{"compound": "BaPb2O3", "space_group": "R-3m", "method": "DFT-r2SCAN", "ρ_calc [g/cc]": 6.93}
{"compound": "ZnO", "space_group": "#216", "system": "under biaxial strain of +2.25% in the (001) plane", "method": "optB88-vdW", "energy relative to the unstrained structure [meV atom⁻¹]": 2.937, "mean in-plane stress σ∥ (positive = tensile) [GPa]": 1.823}
{"compound": "CoW2", "space_group": "Fm-3m", "method": "DFT-PBEsol", "atomic volume [Å^3/atom]": 15.5}
{"compound": "AuPt2U2Si", "space_group": "#63", "method": "DFT-PBE", "ρ_calc [g/cc]": 16.23, "decomposition energy (negative if stable) [meV atom⁻¹]": 142, "atomisation energy per atom [eV atom⁻¹]": 5.69, "N(EF) [per eV per atom]": 1.69}